EuFe2Ge2 (space group I4/mmm) by r2SCAN meta-GGA → ρ_calc 7.66 g/cm³, atomization energy per atom 4.19 eV atom⁻¹, Fermi-level density of states 0.853 per eV per atom
monoclinic LiSm2AuO6 (space group P21/c, monoclinic), no spin by DFT (PBE) → ρ_calc 8.12 g/cm³
rhombohedral KCrF6 (space group R-3, rhombohedral) by r2SCAN meta-GGA → ρ_calc 3.10 g/cm³, formation energy ΔEcp relative to the most competing phases -59 meV/atom, atomization energy per atom 3.90 eV atom⁻¹
orthorhombic RbKAuAs (space group Pbcm, orthorhombic) by r2SCAN+rVV10 → ρ_calc 5.45 g/cm³, formation energy ΔEcp relative to the most competing phases 2 meV/atom, atomization energy per atom 2.75 eV atom⁻¹
B2 VMn by r2SCAN meta-GGA → ρ_calc 6.68 g/cm³, atomization energy per atom 4.17 eV atom⁻¹, Fermi-level density of states 0.624 per eV per atom
monoclinic CuTa2WS6 (space group Cc, monoclinic) by DFT (PBE) → ρ_calc 7.14 g/cm³, formation energy ΔEcp relative to the most competing phases -1 meV/atom, atomization energy per atom 5.57 eV atom⁻¹, Fermi-level density of states 0.31 per eV per atom
tetragonal MgBeH4 (space group I-4, tetragonal) by r2SCAN meta-GGA → ρ_calc 0.94 g/cm³, formation energy ΔEcp relative to the most competing phases 35 meV/atom, atomization energy per atom 2.62 eV atom⁻¹
LuYCo2Ge4 (space group Pmma) by r2SCAN meta-GGA → ρ_calc 8.11 g/cm³, formation energy ΔEcp relative to the most competing phases 27 meV/atom, atomization energy per atom 4.74 eV atom⁻¹, Fermi-level density of states 0.42 per eV per atom
hexagonal YCuSi (space group P63/mmc, hexagonal) by r2SCAN meta-GGA → ρ_calc 5.37 g/cm³, formation energy ΔEcp relative to the most competing phases -82 meV/atom, atomization energy per atom 4.96 eV atom⁻¹, Fermi-level density of states 0.41 per eV per atom
anti-La2O3-type Mg3Sb2 by r2SCAN+rVV10 → ρ_calc 4.05 g/cm³, formation energy ΔEcp relative to the most competing phases 7 meV/atom, atomization energy per atom 2.69 eV atom⁻¹; vs observed: density = 4.088 g/cm³ (298 K)
cubic ordered Ta0.5Nb0.5 (space group Pm-3m, cubic) by DFT (PBEsol) → ρ_calc 12.93 g/cm³, avg. NN distance rNN 2.837 Å, average nearest-neighbor distance around Nb (CN = 8) 2.837 Å, average nearest-neighbor distance around Ta (CN = 8) 2.837 Å
orthorhombic Y3Mn2As2F7 (space group Imm2, orthorhombic) by r2SCAN+U → ρ_calc 4.75 g/cm³, formation energy ΔEcp relative to the most competing phases 37 meV/atom